First-principles data

* trigonal Ni2Rh7 (P-31m): MACE-MPA-0 (machine-learned potential) conventional cell volume (Z = 1) 122.6 Å³
* trigonal ThCs2I6 (P-3m1): r2SCAN unit-cell volume 445.5 Å³, number of atoms in the cell 9
* trigonal TiNaS2 (P-3m1): r2SCAN+rVV10 volume of the unit cell 71.50 Å³, number of atoms in the cell 4
* trigonal Ga2Mn4CN (P-3m1): r2SCAN conventional cell volume 94.08 Å³, number of formula units Z 1
* LuGaO2 (P63/mmc): r2SCAN unit-cell volume 118.1 Å³, number of atoms in the cell 8, volume per atom 14.76 Å³
* monoclinic ZnIrSr6 (C2/m): r2SCAN+rVV10 conventional cell volume (16 atoms) 705.0 Å³
* tetragonal ZnAu6Nb (P4/mmm): HSE06 cell volume V 139.0 Å³, number of atoms in the cell 8
* trigonal HfTlKCl6 (P-31c): r2SCAN+rVV10 unit cell volume (Z = 2) 564.5 Å³, volume per atom 31.36 Å³